Simulation summary

At the r2SCAN+rVV10 level, triclinic C12H13CdCl2N5 (P-1) shows a mean electron mass of 4.90 m_e.

At the r²SCAN level, NpMoO4(OH)2 (P-1) shows a mean electron mass of 2.90 m_e.

According to r²SCAN, triclinic InKP (P-1) (remark: doubtful) has a mean electron mass of 0.25 m_e.

At the r2SCAN+U level, monoclinic MoNbSr2O6 (C2/m) shows a mean electron mass of 0.77 m_e.